Calculated properties

Within PBEsol, Nb$_2$CAl MAX phase is found to have a cell volume (8 atoms) of 114.5 Å³ and a volume per atom of 14.32 Å³.
Within r2SCAN+rVV10, KTl8InS6 (I4/m) is found to have a cell volume (Z = 2) of 869.4 Å³ and a volume per atom of 27.17 Å³.
MgAlCrS4 (Pnma) was studied in r2SCAN, where its cell volume equals 536.8 Å³ and its number of atoms in the cell equals 28.
Na$_3$BrI$_2$ (P4/mmm) was studied in PBEsol, where its cell volume equals 176.5 Å³ and its number of atoms in the cell equals 6.
Within optB88-vdW, Ti$_2$SnCaO$_6$ (P4mm) is found to have a cell volume (10 atoms) of 126.2 Å³.
rock-salt HfN (Fm-3m) was studied in PBE, where its cell volume equals 94.14 Å³ and its number of atoms in the cell equals 8.
Within HISS, Ti6Ga2C (P4/mmm) is found to have a cell volume (9 atoms) of 133.9 Å³.
Ta$_2$HoN$_4$ (Cmcm) was studied in r2SCAN, where its cell volume equals 324.2 Å³, its number of formula units Z equals 4 and its volume per atom equals 11.58 Å³.
Within PBEsol, LiBiF6 (R-3) is found to have a cell volume (hexagonal axes) of 327.4 Å³, a number of formula units Z of 3 and a volume per atom of 13.64 Å³.
Within r2SCAN, CoBaTe3 (P21/c, monoclinic) is found to have a cell volume (Z = 4) of 644.4 Å³.
Cu2Se (Pn-3m) was studied in LDA, where its cell volume (6 atoms) equals 132.0 Å³ and its volume per atom equals 22.00 Å³.
Within PBEsol, B2 AgSc (Pm$\bar{3}$m) is found to have a cell volume (2 atoms) of 38.64 Å³.
K$_2$ClBr (R$\bar{3}$m) was studied in MACE-MPA-0 (machine-learned potential), where its cell volume (hexagonal axes) equals 420.9 Å³, its number of atoms in the cell equals 12 and its volume per atom equals 35.08 Å³.
SnGeO4 (C2/m) was studied in SevenNet-0 (machine-learned potential), where its cell volume equals 507.3 Å³ and its number of formula units Z equals 4.
Within MEAM (force field), MnCoFe2 (C2/m) is found to have a cell volume of 93.87 Å³ and a number of formula units Z of 2.
L10 IrTi was studied in MACE-MPA-0 (machine-learned potential), where its cell volume (Z = 1) equals 29.82 Å³.